DFT results

Task: estimate the hybrid DFT (HSE06) result for NiFe2Se4 (Cm).
Answer: computed energy gap 0.21 eV

Q: What does DFT (r2SCAN) give for scandium carbide (Sc8C5) (C2/m)?
A: The bulk modulus B is 101 GPa.

Q: What does DFT (r2SCAN) give for SrCoSb2S5 (P4/mbm) (remark: the magnetic order is undecided)?
A: The maximum local magnetic moment is 1.10 μ_B, the magnetization is 0.06 T, the spin polarization ratio at the Fermi energy (absolute value) is 21 % and the energy gain of the FM state over the most stable alternative spin configuration is 1 meV per magnetic atom.

Q: What does DFT (r2SCAN) give for intermetallic ScMg2Au8 (C2/m)?
A: The mean imaginary part of the interband dielectric function from 800 to 2500 nm is 46.